With r2SCAN+rVV10, we obtain for SnSbTe4 (space group P-3m1) a volume of 32.5 Å³ per atom.